DFT results

Q: What does r²SCAN give for ZrNbPd12Sb2 (I4/mmm)?
A: The unit cell volume (Z = 2) is 510.6 Å³.

Q: What does CHGNet 0.3.0 (machine-learned potential) give for In4As3P (P-43m)?
A: The unit cell volume is 230.8 Å³ and the number of formula units Z is 1.

Q: What does r²SCAN give for Zr2WSi2 (P4/mbm)?
A: The unit cell volume is 170.3 Å³ and the number of atoms in the cell is 10.

Q: What does HSE12s give for LiScCuAl (F-43m)?
A: The unit cell volume (Z = 4) is 246.1 Å³.

Task: estimate the r²SCAN result for wurtzite manganous oxide.
Answer: unit cell volume 51.40 Å³, number of formula units Z 2 and volume per atom 12.85 Å³

Q: What does r²SCAN give for K2AuAlAs2 (Ibam)?
A: The unit cell volume (24 atoms) is 596.2 Å³.

Q: What does r²SCAN give for In4AlN4As (R3m)?
A: The unit cell volume (hexagonal axes) is 497.1 Å³ and the number of formula units Z is 3.

Task: estimate the optB86b-vdW result for ScGeTe3 (R-3).
Answer: unit cell volume (hexagonal axes, 30 atoms) 918.9 Å³ and volume per atom 30.63 Å³

Q: What does r²SCAN give for BaMg4Si2 (P42/mnm)?
A: The unit cell volume is 332.6 Å³ and the number of formula units Z is 2.

Task: estimate the r2SCAN+rVV10 result for Lu2MnO3(CN2) (P-6m2).
Answer: unit cell volume (9 atoms) 116.7 Å³

Q: What does r²SCAN give for MgVMnH6 (P4/nmm)?
A: The unit cell volume (Z = 2) is 122.4 Å³.

Task: estimate the SevenNet-0 (machine-learned potential) result for Cd5ZnS4Se2 (Pmm2).
Answer: unit cell volume 315.6 Å³ and number of atoms in the cell 12

Task: estimate the PET-OMat-S (machine-learned potential) result for IrRhAg2 (P3m1).
Answer: unit cell volume (4 atoms) 63.34 Å³

Q: What does r²SCAN give for Fe2VSi (Ama2)?
A: The unit cell volume (Z = 4) is 188.3 Å³.

Q: What does r2SCAN+rVV10 give for orthorhombic barium dihydride?
A: The unit cell volume (12 atoms) is 217.9 Å³.

Task: estimate the revTPSS result for C49 TiSi2 (Cmcm).
Answer: unit cell volume (12 atoms) 166.7 Å³ and volume per atom 13.89 Å³

Task: estimate the r2SCAN+U result for double perovskite Ca2CoTeO6.
Answer: unit cell volume (Z = 2) 235.8 Å³

Task: estimate the PBEsol result for CeY3Rh4P4 (C2).
Answer: unit cell volume (24 atoms) 436.4 Å³

Q: What does LDA give for Cs2PdC2 (P-3m1)?
A: The unit cell volume (Z = 1) is 134.2 Å³.

Q: What does PBE give for CsRb3Zn2O4 (Cm)?
A: The unit cell volume is 417.8 Å³ and the number of formula units Z is 2.

Task: estimate the HSE06 result for IrCu2Al4 (Cmmm).
Answer: unit cell volume 202.1 Å³ and number of atoms in the cell 14

Task: estimate the r²SCAN result for Mg4PdPt2Ag (R-3m).
Answer: unit cell volume (hexagonal axes, 24 atoms) 385.9 Å³

Task: estimate the SevenNet-0 (machine-learned potential) result for WPtNi (Imm2).
Answer: unit cell volume 84.21 Å³ and number of atoms in the cell 6

Q: What does PBEsol give for HfV3Co4Si4 (Pm)?
A: The unit cell volume (Z = 1) is 147.2 Å³.

Task: estimate the r2SCAN+rVV10 result for NaYAt4 (P2/m).
Answer: unit cell volume 250.7 Å³, number of formula units Z 1 and volume per atom 41.78 Å³

Q: What does PBEsol give for SrCdH4F8 (F222)?
A: The unit cell volume (Z = 4) is 631.9 Å³.

Task: estimate the HSE06 result for Pb4SnTe5 (Immm).
Answer: unit cell volume (Z = 2) 682.2 Å³

Task: estimate the PBEsol result for SrAu2SnSe3S (P1).
Answer: unit cell volume 212.9 Å³ and number of formula units Z 1

Task: estimate the PBEsol result for RuSiO4 (I41md).
Answer: unit cell volume (24 atoms) 217.9 Å³

Q: What does MACE-MPA-0 (machine-learned potential) give for Pb2HfSnO6 (R3m)?
A: The unit cell volume (hexagonal axes, Z = 3) is 434.0 Å³.

Q: What does r2SCAN+D3(BJ) give for SnW2O8 (P-3m1)?
A: The unit cell volume is 171.3 Å³, the number of atoms in the cell is 11 and the volume per atom is 15.57 Å³.

Q: What does r²SCAN give for Rb3(N3)Br2 (C2/m)?
A: The unit cell volume (Z = 2) is 508.2 Å³.